1. orthorhombic Cu2SiS2Te [Imm2], at 12 GPa: GGA-PBEsol lowest optical phonon at the zone centre (negative if imaginary) 47.87 cm⁻¹
2. tetragonal TiTa2Cr [P4/mmm]: r²SCAN lowest optical phonon at the zone centre (negative if imaginary) 68.93 cm⁻¹